HSE06 + spin-orbit coupling predicts that electrons in Rb2ZnH4 (Pnma) has a maximum power factor divided by relaxation time at 300 K of 17 ×10¹⁰ W/(m K² s), a maximum power factor divided by relaxation time at 600 K of 36 ×10¹⁰ W/(m K² s) and a maximum power factor divided by relaxation time at 900 K of 53 ×10¹⁰ W/(m K² s).

HSE06 + spin-orbit coupling gives electron carriers in AgScCr₂O₈·2H₂O (P1̄) a maximum power factor divided by relaxation time at 300 K of 13 ×10¹⁰ W/(m K² s), a maximum power factor divided by relaxation time at 600 K of 16 ×10¹⁰ W/(m K² s) and a maximum power factor divided by relaxation time at 900 K of 17 ×10¹⁰ W/(m K² s).

HSE06 + spin-orbit coupling gives holes in C₄H₁₄O₆P₂Sn (P2₁/c) (remark: The holes are so heavy that they may hop rather than move in bands, which the calculation assumes) a maximum power factor divided by relaxation time at 300 K of 6.8 ×10¹⁰ W/(m K² s), a maximum power factor divided by relaxation time at 600 K of 7.7 ×10¹⁰ W/(m K² s) and a maximum power factor divided by relaxation time at 900 K of 7.1 ×10¹⁰ W/(m K² s).

HSE06 + spin-orbit coupling gives electron carriers in Ag₂Bi₂O₂SeS (P4mm) a maximum power factor divided by relaxation time at 300 K with a Seebeck coefficient magnitude of at least 100 μV/K of 2.1 ×10¹⁰ W/(m K² s), a maximum power factor divided by relaxation time at 600 K with a Seebeck coefficient magnitude of at least 100 μV/K of 7.5 ×10¹⁰ W/(m K² s) and a maximum power factor divided by relaxation time at 900 K with a Seebeck coefficient magnitude of at least 100 μV/K of 15 ×10¹⁰ W/(m K² s).

r²SCAN + spin-orbit coupling predicts that holes in CaSnTeO₆ (P3̄1c) (remark: The holes are so heavy that they may hop rather than move in bands, which the calculation assumes) has a maximum power factor divided by relaxation time at 300 K of 12 ×10¹⁰ W/(m K² s) and a maximum power factor divided by relaxation time at 600 K of 16 ×10¹⁰ W/(m K² s).

r²SCAN + spin-orbit coupling gives holes in KBe2(BO3)F2 (R32) a maximum power factor divided by relaxation time at 300 K of 15 ×10¹⁰ W/(m K² s), a maximum power factor divided by relaxation time at 600 K of 23 ×10¹⁰ W/(m K² s) and a maximum power factor divided by relaxation time at 900 K of 26 ×10¹⁰ W/(m K² s).

HSE06 + spin-orbit coupling gives electron carriers in bromine nitrate (P2₁2₁2₁) a maximum power factor divided by relaxation time at 300 K with a Seebeck coefficient magnitude of at least 100 μV/K of 33 ×10¹⁰ W/(m K² s).

r²SCAN + spin-orbit coupling predicts that holes in GeBr₂F₁₀ (P2₁/c) (remark: The holes are so heavy that they may hop rather than move in bands, which the calculation assumes) has a maximum power factor divided by relaxation time at 300 K of 5.1 ×10¹⁰ W/(m K² s), a maximum power factor divided by relaxation time at 600 K of 4.3 ×10¹⁰ W/(m K² s) and a maximum power factor divided by relaxation time at 900 K of 3.3 ×10¹⁰ W/(m K² s).

HSE06 + spin-orbit coupling predicts that holes in InGaAlSb3 (Imm2) has a maximum power factor divided by relaxation time at 600 K with a Seebeck coefficient magnitude of at least 100 μV/K of 14 ×10¹⁰ W/(m K² s).

r²SCAN + spin-orbit coupling gives holes in Ba2TeSe (Pmmn) a maximum power factor divided by relaxation time at 300 K of 8.8 ×10¹⁰ W/(m K² s), a maximum power factor divided by relaxation time at 600 K of 24 ×10¹⁰ W/(m K² s) and a maximum power factor divided by relaxation time at 900 K of 38 ×10¹⁰ W/(m K² s).

HSE06 + spin-orbit coupling gives holes in InAsS3 (Cmc21) a maximum power factor divided by relaxation time at 300 K of 14 ×10¹⁰ W/(m K² s), a maximum power factor divided by relaxation time at 600 K of 37 ×10¹⁰ W/(m K² s) and a maximum power factor divided by relaxation time at 900 K of 53 ×10¹⁰ W/(m K² s).

r²SCAN + spin-orbit coupling gives holes in Li₄Pt₃Si (R32) (remark: The undoped crystal's own electrons and holes change the coefficient by 10 μV/K or more up to 10²¹ per cm³ at 300 K, up to 10²¹ at 600 K and up to 10²¹ at 900 K, and the second set's often at heavier doping and lower temperature too. Those values hang on the overlap, and on giving electrons and holes the same relaxation time. HSE06 gives these bands no gap) a maximum power factor divided by relaxation time at 300 K of 0.12 ×10¹⁰ W/(m K² s), a maximum power factor divided by relaxation time at 600 K of 0.32 ×10¹⁰ W/(m K² s) and a maximum power factor divided by relaxation time at 900 K of 0.16 ×10¹⁰ W/(m K² s).

r²SCAN + spin-orbit coupling predicts that holes in SrIn₂Se₂S₂ (Cccm) has a maximum power factor divided by relaxation time at 300 K of 11 ×10¹⁰ W/(m K² s), a maximum power factor divided by relaxation time at 600 K of 25 ×10¹⁰ W/(m K² s) and a maximum power factor divided by relaxation time at 900 K of 34 ×10¹⁰ W/(m K² s).

r²SCAN + spin-orbit coupling predicts that holes in MgAl2O4 spinel (Fd-3m) has a maximum power factor divided by relaxation time at 300 K of 34 ×10¹⁰ W/(m K² s), a maximum power factor divided by relaxation time at 600 K of 45 ×10¹⁰ W/(m K² s) and a maximum power factor divided by relaxation time at 900 K of 46 ×10¹⁰ W/(m K² s).

r²SCAN + spin-orbit coupling gives electron carriers in cadmium selenide (P6₃mc) a maximum power factor divided by relaxation time at 300 K of 1.2 ×10¹⁰ W/(m K² s), a maximum power factor divided by relaxation time at 600 K of 3.4 ×10¹⁰ W/(m K² s) and a maximum power factor divided by relaxation time at 900 K of 6.1 ×10¹⁰ W/(m K² s).